Calculations on scheelite SrWO4 (I41/a) with r2SCAN+rVV10 yield a cell volume V of 345.7 Å³, a number of formula units Z of 4 and a volume per atom of 14.40 Å³. Calculations on CuIn3Sb2Se2 (P-4m2) with SG4 yield a cell volume V of 231.7 Å³ and a number of formula units Z of 1. Calculations on HfSi2P4 (R-3m) with r2SCAN yield a cell volume V (hexagonal axes) of 434.1 Å³ and a number of formula units Z of 3. With r2SCAN, we obtain for LuBi2O4Cl (P4/mmm) a cell volume V of 131.3 Å³ and a number of formula units Z of 1. With PBEsol, we obtain for CdZn3SnO6 (R3m) a cell volume V (hexagonal axes) of 416.9 Å³, a number of atoms in the cell of 33 and a volume per atom of 12.63 Å³. Calculations on Y2Au5Al3 (Cmc2_1) with r2SCAN yield a cell volume V of 767.2 Å³ and a number of atoms in the cell of 40. Calculations on NaLi2Ti8Ga7Al2 (P4/nmm) with r2SCAN+rVV10 yield a cell volume V (Z = 2) of 678.0 Å³. Calculations on Li4LaAg5 (P4/mmm) with r2SCAN yield a cell volume V (10 atoms) of 179.3 Å³. Calculations on HfTaW2O8 (C2/m) with r2SCAN yield a cell volume V (24 atoms) of 280.8 Å³. With PET-OMAD-S (machine-learned potential), we obtain for hexagonal La2O3 (remark: doubtful: it relaxed to a cell whose proportions differ from the given one's by over 8%) a cell volume V of 79.20 Å³ and a number of atoms in the cell of 5. With r2SCAN, we obtain for LaPt2Si2 (I4/mmm) a cell volume V of 183.4 Å³, a number of formula units Z of 2 and a volume per atom of 18.34 Å³. With revTPSS, we obtain for TbTiNi (P4/nmm) a cell volume V (Z = 2) of 113.1 Å³.